We ran GGA-PBEsol on hexagonal ZnCuAs (P63mc) and found that its conventional cell volume (Z = 2) is 104.8 Å³ and its volume per atom is 17.46 Å³.
When monoclinic ordered Ba0.5Ca0.5LaSe2 (P2/m) is calculated with r²SCAN+rVV10, the conventional cell volume is 234.6 Å³ and the number of atoms in the cell is 8.